We ran rev-vdW-DF2 on Y3CSb in P4/mbm and found that its density is 5.83 g/cm³, its energy above competing phases is 15 meV/atom and its states at Fermi level is 0.78 per eV per atom.
When Hf6O14 in P-1 is calculated with r2SCAN+rVV10, the density is 9.00 g/cm³, the energy above competing phases is 48 meV/atom and the cohesive energy is 7.44 eV/atom.
We ran r2SCAN+rVV10 on Cu4NiP2 in Cmcm and found that its density is 7.04 g/cm³, its energy above competing phases is 47 meV/atom, its cohesive energy is 4.22 eV/atom and its states at Fermi level is 0.41 per eV per atom.
We ran r2SCAN meta-GGA on Mg2MnFe3 in R-3m and found that its density is 5.05 g/cm³, its energy above competing phases is 173 meV/atom, its cohesive energy is 3.27 eV/atom and its states at Fermi level is 0.78 per eV per atom.
We ran r2SCAN+rVV10 on Mo3S4 in R-3 and found that its density is 5.20 g/cm³, its cohesive energy is 5.11 eV/atom and its states at Fermi level is 0.546 per eV per atom. When Mo3S4 (R-3) is measured, the density is 5.2 g/cm³ (X-ray density from lattice parameters).
We ran r2SCAN meta-GGA on Ag3TeSe4 in C2/m and found that its density is 7.08 g/cm³.
When a-Al0.55Si0.45O1.07N0.437 is calculated with r2SCAN+rVV10 (remark: a learned potential made the glass), the density is 2.91 g/cm³.
We ran r2SCAN+rVV10 on Ba2GeAs4 in I-42d and found that its density is 5.23 g/cm³ and its cohesive energy is 3.82 eV/atom.
When In3Ag4Sb in Cmmm is calculated with r2SCAN meta-GGA, the density is 8.088 g/cm³, the mean distance to the nearest neighbour is 2.849 Å, the lattice constant a is 6.439 Å, the lattice constant b is 12.11 Å, the lattice constant c is 4.728 Å and the mean distance from the Ag site to its 6 nearest neighbours is 2.917 Å.
We ran r2SCAN+rVV10 on Ta2PbS7 in P21/m and found that its density is 6.10 g/cm³, its cohesive energy is 4.98 eV/atom and its states at Fermi level is 0.202 per eV per atom.
When amorphous Zr56La34Y10 oxide is calculated with r2SCAN+rVV10 (remark: a learned potential made the glass), the density is 5.707 g/cm³, the Young's modulus is 117.071 GPa, the mean coordination of the cations is 6.578, the mean bond length is 2.284 Å and the formation energy is -3.737 eV/atom.
When Au2MoTi2 in I4/mmm is calculated with r2SCAN meta-GGA, the density is 11.83 g/cm³, the energy above competing phases is -4 meV/atom, the cohesive energy is 4.77 eV/atom and the states at Fermi level is 0.67 per eV per atom.
We ran r2SCAN meta-GGA on PbCa2SiN4 in I-42m and found that its density is 5.12 g/cm³, its energy above competing phases is 381 meV/atom and its cohesive energy is 4.44 eV/atom.
We ran r2SCAN+U on Nb8Co8CaSr15O48 in Cm and found that its density is 5.92 g/cm³ and its energy above competing phases is 6 meV/atom.
We ran r2SCAN meta-GGA on Ba3ZnAlSn2 in Imm2 and found that its density is 4.932 g/cm³, its mean distance to the nearest neighbour is 3.068 Å, its lattice constant a is 4.666 Å, its lattice constant b is 5.188 Å, its lattice constant c is 20.63 Å and its mean distance from the Zn site to its 3 nearest neighbours is 2.670 Å.
We ran DFT (PBEsol) on Ga2B2N3Sb in R3m and found that its density is 5.797 g/cm³, its mean distance to the nearest neighbour is 1.745 Å, its lattice constant a is 3.181 Å, its lattice constant c is 31.86 Å and its mean distance from the N site to its first shell of neighbours is 1.837 Å.
We ran r2SCAN meta-GGA on MgLiSb in P63mc and found that its density is 3.479 g/cm³, its mean distance to the nearest neighbour is 2.835 Å, its lattice constant a is 4.657 Å, its lattice constant c is 7.775 Å and its mean distance from the Mg site to its 7 nearest neighbours is 3.040 Å.
We ran r2SCAN meta-GGA on Zn4CuPd3La2 in P-4m2 and found that its density is 8.00 g/cm³.
We ran r2SCAN meta-GGA on Al3CuNd4O12 in P-1 and found that its density is 7.01 g/cm³ and its energy above competing phases is 27 meV/atom.
We ran DFT (PBEsol) on C49 TiSi2 in Cmcm and found that its density is 4.14 g/cm³, its energy above competing phases is -103 meV/atom and its states at Fermi level is 0.26 per eV per atom. In experiments on TiSi2 (Cmcm), the density is 3.85 g/cm³ (C49, X-ray).
When Mg2Si2AsP3 in C2 is calculated with r2SCAN meta-GGA, the density is 2.64 g/cm³, the energy above competing phases is 3 meV/atom and the cohesive energy is 3.72 eV/atom.
When Sn4CuPtLa2 in Amm2 is calculated with r2SCAN meta-GGA, the density is 8.43 g/cm³.
We ran r2SCAN meta-GGA on Ni4ScAs2 in P42/mnm and found that its density is 7.76 g/cm³, its energy above competing phases is -20 meV/atom, its cohesive energy is 4.65 eV/atom and its states at Fermi level is 0.62 per eV per atom.
We ran r2SCAN+rVV10 on a-Ge25Si6Te41Se28 (remark: a learned potential made the glass) and found that its density is 4.80 g/cm³.
When TiLu2O5 in Cmcm is calculated with r2SCAN meta-GGA, the density is 7.10 g/cm³, the energy above competing phases is 74 meV/atom and the cohesive energy is 7.03 eV/atom.
When Ir6TiZr in R-3m (2/2 superlattice) is calculated with r2SCAN meta-GGA, the density is 17.94 g/cm³, the mean distance to the nearest neighbour is 2.722 Å, the lattice constant a is 5.532 Å, the lattice constant c is 27.07 Å, the mean distance from Ti to its 12 nearest neighbours is 2.744 Å and the mean distance from Zr to its 12 nearest neighbours is 2.787 Å.
We ran r2SCAN meta-GGA on Sr5BaAs3 in Cmmm and found that its density is 3.43 g/cm³, its energy above competing phases is 106 meV/atom, its cohesive energy is 3.21 eV/atom and its states at Fermi level is 0.22 per eV per atom.
When NaAgI2 in P4/mmm is calculated with r2SCAN+rVV10, the density is 5.36 g/cm³ and the cohesive energy is 2.65 eV/atom.
When Ca4Tl3O9 in C2/m is calculated with r2SCAN meta-GGA, the density is 6.82 g/cm³, the energy above competing phases is 52 meV/atom, the cohesive energy is 4.45 eV/atom and the states at Fermi level is 0.27 per eV per atom.
When amorphous Mn41Co40B19 alloy is calculated with r2SCAN meta-GGA (remark: a learned potential made the glass), the density is 7.197 g/cm³, the mean coordination is 12.053, the mean bond length is 2.502 Å and the formation energy is -0.018 eV/atom.
We ran r2SCAN meta-GGA on Ru6Dy4La4Ba in P4/mmm and found that its density is 7.80 g/cm³, its energy above competing phases is 91 meV/atom and its states at Fermi level is 0.74 per eV per atom.
We ran r2SCAN+rVV10 on YInSe2 in R-3m and found that its density is 5.36 g/cm³, its energy above competing phases is 33 meV/atom and its cohesive energy is 4.60 eV/atom.